DFT results

NiPd3Au3Al (C2/c) was studied in SevenNet-0 (machine-learned potential), where its unit-cell volume equals 502.6 Å³ and its number of atoms in the cell equals 32. NbSb2 (C2/m) was studied in PET-OMAD-S (machine-learned potential), where its volume of the unit cell equals 266.2 Å³, its number of formula units Z equals 4 and its volume per atom equals 22.18 Å³. Within DFT-r2SCAN, NaHfI5 (C2/m) is found to have a unit cell volume of 1135 Å³, a number of formula units Z of 4 and a volume per atom of 40.53 Å³. Al22 Mg7 O40 (Cm) was studied in DFT-HSE06, where its unit-cell volume (Z = 2) equals 1288 Å³. Within DFT (LDA), Ga1 H1 Sn1 Sr1 (P3m1) is found to have a volume of the unit cell (4 atoms) of 82.32 Å³. N1 Ti4 Zn2 (Fd-3m) was studied in DFT-r2SCAN, where its volume of the unit cell (112 atoms) equals 1542 Å³. Within Stillinger-Weber (force field), Cd1 S4 Se1 Zn4 (R3m) is found to have a volume of the unit cell (hexagonal axes) of 637.4 Å³ and a number of formula units Z of 3. Gd1 Mn2 Na3 O6 (P-1) was studied in r2SCAN+U+rVV10, where its cell volume V equals 142.9 Å³, its number of atoms in the cell equals 12 and its volume per atom equals 11.91 Å³. F6 Mo1 Sr1 (I4/m) was studied in DFT-PBEsol, where its volume of the conventional unit cell equals 328.0 Å³, its number of formula units Z equals 2 and its volume per atom equals 20.50 Å³. Within r2SCAN+U, lithium manganese arsenate (LiMnAsO4) (Pnma) is found to have a cell volume (Z = 4) of 325.4 Å³ and a volume per atom of 11.62 Å³. cupric selenide (CuSe) (P4/nmm) was studied in rev-vdW-DF2, where its volume of the conventional unit cell equals 75.52 Å³ and its number of atoms in the cell equals 4. Within DFT-r2SCAN, Al1 Ni5 (P-62m) is found to have a cell volume V (6 atoms) of 64.98 Å³. Within DFT-HSE06, potassium bismuth disulfide (KBiS2) (P-3m1) is found to have a volume of the conventional unit cell (Z = 1) of 110.2 Å³. Hg4 Se1 Te3 (P-43m) was studied in PET-OMat-S+D3(BJ) (machine-learned potential), where its unit cell volume equals 270.1 Å³ and its number of formula units Z equals 1. Within SevenNet-l3i5 (machine-learned potential), C2 Nb4 P1 Sn1 (P-6m2) is found to have a unit cell volume of 119.9 Å³ and a number of atoms in the cell of 8. Within DFT-r2SCAN, Fe2 Ta1 Zn1 (Fm-3m) is found to have a unit cell volume of 215.0 Å³ and a number of atoms in the cell of 16.